Simulation summary

* rhombohedral In$_{2}$Ga$_{3}$AsSb$_{4}$ [R3m]: DFT (r2SCAN) unit cell volume (hexagonal axes) 900.8 Å³, number of formula units Z 3, volume per atom 30.03 Å³
* Cs2Ag2TiSe4 [C222]: MACE-MPA-0 (machine-learned potential) cell volume V 580.4 Å³, number of atoms in the cell 18
* trigonal Ba$_{2}$Li$_{6}$In [P$\bar{3}$m1]: HISS conventional cell volume (Z = 1) 265.9 Å³
* CaAuZn [Pnma]: hybrid DFT (HSE06) cell volume (Z = 4) 261.0 Å³
* V4SiTe4S4 [F-43m]: DFT (r2SCAN) cell volume 1225 Å³, number of atoms in the cell 52
* CdHg2SeTe2 [C2]: DFT-PBEsol unit cell volume (Z = 2) 344.2 Å³
* trigonal AuSbAsCl [P3m1]: DFT (LDA) unit cell volume (12 atoms) 261.5 Å³
* monoclinic Sn$_{2}$(PO$_{4}$)$_{2}$(SO$_{4}$) [Cc]: DFT (r2SCAN) volume of the conventional unit cell (68 atoms) 945.9 Å³
* trigonal PtAu$_{2}$InBi [P3m1]: MACE-MPA-0 (machine-learned potential) unit cell volume (10 atoms) 254.2 Å³
* Ca2CuTeO6 [P21/c]: r2SCAN+U volume of the conventional unit cell (Z = 2) 235.2 Å³, volume per atom 11.76 Å³
* Ti3CN2 [C2/m]: PET-OMAD-S (machine-learned potential) volume of the conventional unit cell 227.1 Å³, number of atoms in the cell 24
* tetragonal MgZn$_{3}$O$_{4}$ [P$\bar{4}$m2]: DFT-PBEsol unit cell volume 94.34 Å³, number of formula units Z 1